DFT results

When P in an interstitial position (P_i) in AlIn2Sb3 (space group I-4m2) is calculated with the study of a defect (r2SCAN+rVV10, against HSE06's band edges), the formation energy of the defect with the Fermi level at mid-gap, under growth conditions that favour it is 2.99 eV and the formation energy of the interstitial with the Fermi level at midgap, referenced to the pure element is 2.02 eV.
We ran the study of a defect (r2SCAN, against HSE06's band edges) on H in an interstitial position (H_i) in ordered Na0.25Li0.75BC (space group P-3m1) and found that its formation energy of the defect with the Fermi level at mid-gap, under growth conditions that favour it is 1.77 eV.
When Mg in an interstitial position (Mg_i) in NaCl-type barium oxide is calculated with the study of a defect (r2SCAN, against HSE06's band edges), the formation energy of the defect with the Fermi level at mid-gap, under growth conditions that favour it is -0.40 eV and the formation energy of the interstitial with the Fermi level at midgap, referenced to the pure element is -0.89 eV.
We ran the study of a defect (r2SCAN, against HSE06's band edges) on interstitial Zn in HfTiO4 (space group P-1) and found that its formation energy of the defect with the Fermi level at mid-gap, under growth conditions that favour it is 0.43 eV and its formation energy of the interstitial with the Fermi level at midgap, referenced to the pure element is 0.43 eV.